Calculated properties

* NiCa2 (Cmcm, No. 63): SevenNet-l3i5 (machine-learned potential) unit cell volume (12 atoms) 337.7 Å³, volume per atom 28.14 Å³
* alpha-Si3N4 (P31c): r²SCAN unit cell volume (Z = 4) 292.6 Å³